Calculated properties

Compound; Symmetry; Functional; Average electron effective mass [mₑ]
Ca3Hf2ZrN6; C2/m; DFT (r2SCAN); 0.31
TlPt2S3; P-3m1; DFT (r2SCAN); 0.47
Mg30CoCrO32; P4/mmm; r2SCAN+U; 42.00
CsPbAsCl6; P312; r2SCAN+rVV10; 1.10
CdSb2; I4122; r2SCAN+rVV10; 0.14
Rb2PaI5Br; I4mm; r2SCAN+rVV10; 16.00
SrBeSbH; P3m1; TASK; 0.42
CsAgTe; P-6m2; DFT (LDA); 0.09